Computed values

Q: What does r²SCAN+U give for MgGa2VO6 (space group P1, no. 1)?
A: The elastic modulus c24 is 28.7 GPa, the elastic modulus c25 is -8.4 GPa, the elastic modulus c26 is 1.7 GPa, the elastic modulus c34 is 12.7 GPa, the elastic modulus c35 is -2.3 GPa and the elastic modulus c36 is 0.3 GPa.

Task: estimate the r²SCAN result for CaPuO2I (space group P21/m, no. 11).
Answer: elastic modulus c46 -13.0 GPa